monoclinic Ag2Zr5Se11 (C2/m)
functional: r2SCAN+rVV10
cell volume V (36 atoms): 886.7 Å³

tetragonal WMoO6 (P4mm)
functional: DFT-PBEsol
cell volume V (8 atoms): 111.5 Å³

In2Al2P3As (Amm2)
functional: DFT-r2SCAN
cell volume V (16 atoms): 376.4 Å³

orthorhombic MnScSn2Te5 (Cmc21)
functional: r2SCAN+rVV10
cell volume V: 1124 Å³
number of formula units Z: 4
volume per atom: 31.23 Å³

trigonal SnGe5C2 (P3m1)
functional: rev-vdW-DF2
cell volume V (8 atoms): 161.8 Å³

tetragonal Pd5AgSe (P4/mmm)
functional: DFT (LDA)
cell volume V (7 atoms): 107.5 Å³

orthorhombic Te2SO7 (Pmn21)
functional: r2SCAN+rVV10
cell volume V (20 atoms): 285.0 Å³

tetragonal Pr2RuCd4 (P4/nmm)
functional: DFT-r2SCAN
cell volume V (14 atoms): 325.2 Å³

WC-type TaC (P-6m2)
functional: PET-MAD-S 1.6 (machine-learned potential)
cell volume V (Z = 1): 23.11 Å³
volume per atom: 11.55 Å³

Ga2GeSe (I-42d)
functional: HISS
cell volume V (Z = 4): 375.4 Å³
volume per atom: 23.47 Å³

B2NSb (R3m)
functional: DFT-PBE
cell volume V (hexagonal axes, 12 atoms): 147.6 Å³

Zn16ReP7N24 (P1)
functional: r2SCANh
cell volume V (Z = 1): 511.2 Å³
volume per atom: 10.65 Å³

monoclinic Sc2ZrAs2Se2 (C2/m)
functional: r2SCAN+rVV10
cell volume V: 954.7 Å³
number of atoms in the cell: 42
volume per atom: 22.73 Å³

cubic MoNiCuAl (F-43m)
functional: DFT-r2SCAN
cell volume V (16 atoms): 208.5 Å³

tetragonal TaIr2Ga (I4/mmm)
functional: HSE12s
cell volume V: 118.5 Å³
number of atoms in the cell: 8

triclinic In3Se2S2 (P-1)
functional: PET-OMat-S (machine-learned potential)
cell volume V: 174.3 Å³
number of formula units Z: 1
volume per atom: 24.90 Å³

Mg2CdAg3Cu2 (C222)
functional: DFT-PBEsol
cell volume V: 256.7 Å³
number of formula units Z: 2

ilmenite NaBiO3 (R-3)
functional: r2SCAN+rVV10
cell volume V (hexagonal axes): 422.0 Å³
number of atoms in the cell: 30

InGa4PSb4 (R3m)
functional: DFT-HSE06
cell volume V (hexagonal axes): 851.2 Å³
number of atoms in the cell: 30

rhombohedral Sc4Pt3Ga (R-3m)
functional: DFT-r2SCAN
cell volume V (hexagonal axes): 432.3 Å³
number of formula units Z: 3
volume per atom: 18.01 Å³

tetragonal WNBr3 (P-421m)
functional: r2SCAN+rVV10
cell volume V (20 atoms): 509.6 Å³

Tl3InTe4 (I-42m)
functional: DFT-r2SCAN
cell volume V: 548.2 Å³
number of formula units Z: 2
volume per atom: 34.26 Å³

double perovskite Sr2NiReO6
functional: DFT-r2SCAN
cell volume V: 242.2 Å³
number of formula units Z: 2

trigonal HgHfSe2 (P-3m1)
functional: r2SCAN+rVV10
cell volume V (12 atoms): 315.8 Å³